Formula  Space group  Method  Volume [Å³/atom]
La5Ir4Sn10  P4/mbm, #127  r²SCAN  25.0